DFT results

Q: What does DFT (r2SCAN) give for Sr2Ag2TeSF2 (P4mm)?
A: The ⟨q_Bader⟩(Ag) is 0.22 e, the ⟨q_Bader⟩(Sr) is 1.63 e, the ⟨q_Bader⟩(Te) is -0.88 e, the ⟨q_Bader⟩(S) is -1.09 e and the ⟨q_Bader⟩(F) is -0.87 e.

Task: estimate the DFT (r2SCAN) result for YbCu4Cd (F-43m).
Answer: ⟨q_Bader⟩(Yb) 1.36 e, ⟨q_Bader⟩(Cu) -0.32 e and ⟨q_Bader⟩(Cd) -0.06 e

Q: What does DFT (r2SCAN) give for BaGd2Sc2O7 (P4_2/mnm)?
A: The ⟨q_Bader⟩(Ba) is 1.54 e, the ⟨q_Bader⟩(Gd) is 2.13 e, the ⟨q_Bader⟩(Sc) is 2.06 e and the ⟨q_Bader⟩(O) is -1.42 e.

Q: What does DFT (r2SCAN) give for ScAu2 (I4/mmm)?
A: The ⟨q_Bader⟩(Sc) is 1.70 e and the ⟨q_Bader⟩(Au) is -0.85 e.

Task: estimate the DFT (r2SCAN) result for Pt3CuB (R-3m).
Answer: ⟨q_Bader⟩(Pt) -0.31 e, ⟨q_Bader⟩(Cu) 0.41 e and ⟨q_Bader⟩(B) 0.53 e

Task: estimate the DFT (r2SCAN) result for BaNi8P4 (I4/m).
Answer: ⟨q_Bader⟩(Ba) 1.31 e, ⟨q_Bader⟩(Ni) 0.10 e and ⟨q_Bader⟩(P) -0.52 e

Q: What does DFT (r2SCAN) give for CaNiGeSi (Cmcm)?
A: The ⟨q_Bader⟩(Ca) is 1.38 e, the ⟨q_Bader⟩(Ni) is -0.80 e, the ⟨q_Bader⟩(Ge) is -0.70 e and the ⟨q_Bader⟩(Si) is 0.12 e.

Q: What does r²SCAN+rVV10 give for NiPdSe4 (P2/m)?
A: The ⟨q_Bader⟩(Ni) is 0.49 e, the ⟨q_Bader⟩(Pd) is 0.27 e and the ⟨q_Bader⟩(Se) is -0.19 e.

Q: What does DFT (r2SCAN) give for KBa4Ti5O14F (P4/mmm)?
A: The ⟨q_Bader⟩(K) is 0.86 e, the ⟨q_Bader⟩(Ba) is 1.57 e, the ⟨q_Bader⟩(Ti) is 2.33 e, the ⟨q_Bader⟩(O) is -1.28 e and the ⟨q_Bader⟩(F) is -0.81 e.

Task: estimate the r²SCAN+U result for Ba2CoTeO6 (Fm-3m).
Answer: ⟨q_Bader⟩(Ba) 1.60 e, ⟨q_Bader⟩(Co) 1.47 e, ⟨q_Bader⟩(Te) 3.37 e and ⟨q_Bader⟩(O) -1.34 e

Q: What does DFT (r2SCAN) give for Mg4PtAg3 (P4/mmm)?
A: The ⟨q_Bader⟩(Mg) is 1.58 e, the ⟨q_Bader⟩(Pt) is -2.40 e and the ⟨q_Bader⟩(Ag) is -1.31 e.

Task: estimate the DFT (r2SCAN) result for BaCaPt2Sn4 (Amm2).
Answer: ⟨q_Bader⟩(Ba) 1.21 e, ⟨q_Bader⟩(Ca) 1.42 e, ⟨q_Bader⟩(Pt) -1.42 e and ⟨q_Bader⟩(Sn) 0.05 e

Task: estimate the DFT (r2SCAN) result for CePd2Ga3 (P6/mmm).
Answer: ⟨q_Bader⟩(Ce) 1.52 e, ⟨q_Bader⟩(Pd) -0.76 e and ⟨q_Bader⟩(Ga) 0.00 e

Task: estimate the r²SCAN+rVV10 result for Ra2CeS4 (Pbam).
Answer: ⟨q_Bader⟩(Ra) 1.51 e, ⟨q_Bader⟩(Ce) 1.99 e and ⟨q_Bader⟩(S) -1.25 e

Task: estimate the DFT (r2SCAN) result for Fe2Rh (P4/mmm).
Answer: ⟨q_Bader⟩(Fe) 0.35 e and ⟨q_Bader⟩(Rh) -0.69 e

Task: estimate the DFT (r2SCAN) result for Ti6IrHg (Pm-3).
Answer: ⟨q_Bader⟩(Ti) 0.86 e, ⟨q_Bader⟩(Ir) -3.01 e and ⟨q_Bader⟩(Hg) -2.14 e

Q: What does r²SCAN+rVV10 give for C4H6N4O3S2 (P-1)?
A: The ⟨q_Bader⟩(C) is 0.68 e, the ⟨q_Bader⟩(H) is 0.30 e, the ⟨q_Bader⟩(O) is -1.33 e, the ⟨q_Bader⟩(N) is -1.08 e and the ⟨q_Bader⟩(S) is 1.90 e.

Q: What does DFT (r2SCAN) give for BaRuZn3 (Imma)?
A: The ⟨q_Bader⟩(Ba) is 1.29 e, the ⟨q_Bader⟩(Ru) is -0.94 e and the ⟨q_Bader⟩(Zn) is -0.12 e.

Task: estimate the DFT (r2SCAN) result for K4Na2Si6O15 (C2/c).
Answer: ⟨q_Bader⟩(K) 0.87 e, ⟨q_Bader⟩(Na) 0.89 e, ⟨q_Bader⟩(Si) 3.32 e and ⟨q_Bader⟩(O) -1.68 e

Q: What does DFT (r2SCAN) give for Li2ReF6 (P42/mnm)?
A: The ⟨q_Bader⟩(Li) is 0.92 e, the ⟨q_Bader⟩(Re) is 2.55 e and the ⟨q_Bader⟩(F) is -0.73 e.

Task: estimate the r²SCAN+rVV10 result for Lu2GeI2 (R-3m).
Answer: ⟨q_Bader⟩(Lu) 1.74 e, ⟨q_Bader⟩(Ge) -2.09 e and ⟨q_Bader⟩(I) -0.70 e

Task: estimate the r²SCAN+rVV10 result for C12H8INO2 (Fdd2).
Answer: ⟨q_Bader⟩(C) -0.01 e, ⟨q_Bader⟩(H) 0.08 e, ⟨q_Bader⟩(O) -0.51 e, ⟨q_Bader⟩(N) 0.33 e and ⟨q_Bader⟩(I) 0.17 e

Q: What does DFT (r2SCAN) give for YNi2Cu10 (Fmmm)?
A: The ⟨q_Bader⟩(Y) is 1.78 e, the ⟨q_Bader⟩(Ni) is -0.26 e and the ⟨q_Bader⟩(Cu) is -0.13 e.

Task: estimate the DFT (r2SCAN) result for YPtSi (Pnma).
Answer: ⟨q_Bader⟩(Y) 1.77 e, ⟨q_Bader⟩(Pt) -1.79 e and ⟨q_Bader⟩(Si) 0.02 e